hexagonal Zr6MnGa2 intermetallic in P-62m, #189 by r2SCAN meta-GGA => formation energy from the elements -0.3 eV/atom
rhombohedral Ba3Pb(BO3)3 in R-3, #148 by r2SCAN meta-GGA => formation energy from the elements -2.7 eV/atom
monoclinic Pd3SnSb (palladium tin antimonide) in Cm, #8 by r2SCAN meta-GGA => formation energy from the elements -0.4 eV/atom
Ba2PdMoTe4 in P1, no spin by r2SCAN meta-GGA => formation energy from the elements -1.1 eV/atom
orthorhombic La3In5 intermetallic in Cmcm, #63 by HSE06 hybrid DFT => formation energy from the elements -0.7 eV/atom
rhombohedral In8PAs3Sb4 in R3m, #160 by PET-MAD-S 1.6 (machine-learned potential) => formation energy from the elements -0.3 eV/atom
tetragonal Ca2Au4Zn3Sn intermetallic in P-4m2, #115 by r2SCAN meta-GGA => formation energy from the elements -0.5 eV/atom
tetragonal PdSn6 intermetallic in P4/mmm, #123 by SevenNet-l3i5 (machine-learned potential) (remark: doubtful: it relaxed to a cell whose proportions differ from the given one's by over 8%) => formation energy from the elements -0.1 eV/atom
monoclinic Cs4Cu2Cd5S8 (cesium copper cadmium sulfide) in C2, #5 by r2SCAN meta-GGA => formation energy from the elements -1.0 eV/atom
Cd4OF6 in P42/nmc by r2SCAN meta-GGA => formation energy from the elements -2.3 eV/atom
orthorhombic Fe3Al2Si4 (iron aluminum silicide) in Cmcm, #63 by HSE06 hybrid DFT => formation energy from the elements 0.0 eV/atom
trigonal LiBaFeF6 (lithium barium iron fluoride) in P312, #149 by r2SCAN+U => formation energy from the elements -3.3 eV/atom